Computed values

| Compound | Space group | Method | Volume-normalized absorption cross section of a small nanosphere in water (400–700 nm) [μm²/μm³] | Volume-normalized absorption cross section of a small nanosphere in water (700–1350 nm) [μm²/μm³] |
|---|---|---|---|---|
| InAu4Ag3 | #139 | r²SCAN | 28 | 1.2 |
| Cu3Pd4Y | #123 | r²SCAN | 13 | 5.7 |
| Ag4Mg5Sr2 | #71 | r²SCAN | 26 | 2.7 |
| Mg14GaAl | Amm2 | r²SCAN | 4.7 | 1.2 |
| Zr3RhPt2ZnAl2 | Amm2 | r²SCAN | 13 | 5.2 |
| Sr2InGa3Al4 | P-4m2 | r²SCAN | 9.3 | 4.9 |
| Al3MoZr2 | #166 | r²SCAN | 15 | 5.2 |
| AlAu4Cu3 | #139 | r²SCAN | 29 | 0.90 |
| Y4BiTe2Se | P2/m | r2SCAN+rVV10 | 17 | 15 |
| La2Mg4RhAu | Amm2 | r²SCAN | 20 | 5.8 |
| RhZr4Sc | #12 | r²SCAN | 14 | 4.1 |
| Al4CoCa2Ge2 | #139 | r²SCAN | 12 | 5.1 |
| Ir2Ho3Ge3 | #63 | r²SCAN | 14 | 6.5 |
| CaYPtGa | Amm2 | r²SCAN | 26 | 4.7 |
| Ru2MgSb | #225 | r²SCAN | 13 | 12 |
| AuRh2Y | #123 | r²SCAN | 13 | 5.7 |
| In3Pt2Y | #191 | r²SCAN | 18 | 7.9 |
| NbV2W | P4/mmm | r²SCAN | 11 | 4.8 |
| NbTaSc2C4 | #10 | r²SCAN | 17 | 6.3 |
| CeMgZn2 | Fm-3m | r²SCAN | 19 | 3.9 |
| Ir5MoTi4 | #123 | r²SCAN | 7.6 | 5.2 |
| La2Ni7Al3 | P2/m | r²SCAN | 20 | 5.0 |
| ordered Ba1.5Ca1.5Ag2 | #38 | r²SCAN | 42 | 6.5 |
| Tl2K2Te2Se | #12 | r2SCAN+rVV10 | 20 | 2.4 |